Simulation summary

## BaMgF4 (010) on a CaPtO3 (110) substrate
r²SCAN+rVV10 results
interfacial work of separation: 1.02 J/m^2
shortest interatomic distance across the interface: 2.00 Å
interfacial dipole: -0.62 eV